[HSE06] monoclinic scandium aluminum nitride Sc₆AlN₇ (space group C2/m): computed Eg (direct) = 1.756 eV